DFT results

Compound  Symmetry  System  Method  Result
ScGaO3  P63cm  at 300 K  r2SCAN  frequency below which heat is carried in 100 nm grains (50%) 110 cm-1; frequency below which heat is carried in 100 nm grains (90%) 252 cm-1
Zr(SO4)2  Pnma  at 300 K  r2SCAN  frequency below which heat is carried in 100 nm grains (90%) 331 cm-1